* Cs₂MnF₅ (cesium manganese fluoride) (space group No. 123): derived from the RPA on the spins' coupling (on r2SCAN+U's orbitals) EFM − E_AFM for the lowest antiparallel configuration (RPA) 27 meV per magnetic atom